Q: What does r2SCAN give for Na$_2$SrCdSb$_2$ (Pmc2$_1$)?
A: The energy of formation is -0.8 eV/atom.

Q: What does PBE give for LaBiMn$_2$O$_6$ (R3)?
A: The energy of formation is -2.0 eV/atom.

Task: estimate the r2SCAN+U result for KAgFe2O4 (P-3m1).
Answer: energy of formation -1.4 eV/atom

Q: What does PBE give for C54 RuAl$_2$?
A: The energy of formation is -0.7 eV/atom.

Task: estimate the r2SCAN result for KMgScTe3 (Cmcm).
Answer: energy of formation -1.3 eV/atom

Q: What does r2SCAN give for Mn$_2$NiZnSb (P$\bar{6}$m2)?
A: The energy of formation is -0.2 eV/atom.

Q: What does r2SCAN+rVV10 give for GaAlSe$_3$ (Cc)?
A: The energy of formation is -0.8 eV/atom.

Q: What does r2SCAN give for Ti2FeRh5B2 (P4/mbm)?
A: The energy of formation is -0.6 eV/atom.